According to r2SCAN meta-GGA, Sc3Pd2 [P4/mbm] has a DOS at the Fermi level of 0.69 per eV per atom.